Sc2Os3Ge (P6_3/mmc), element: Ge
functional: a learned potential, harmonic, at constant volume, on a structure that the potential relaxed and DFT didn't
harmonic heat capacity at 298 K by a learned potential: 141.6 J/(mol K)

Y2BC2 (I4/mmm)
functional: a learned potential, harmonic, at constant volume, without any electrons' part, on a structure that the potential relaxed and DFT didn't
harmonic heat capacity at 298 K by a learned potential: 92.0 J/(mol K)

Sc5HfN5 (C2/m), element: N
functional: a learned potential, harmonic, at constant volume, without any electrons' part, on a structure that the potential relaxed and DFT didn't
harmonic heat capacity at 298 K by a learned potential: 210 J/(mol K)

Ta5Ge (P-3c1)
functional: PET-MAD, harmonic, at constant volume, on a structure that the potential relaxed and DFT didn't
harmonic heat capacity at 298 K by a learned potential: 144.0 J/(mol K)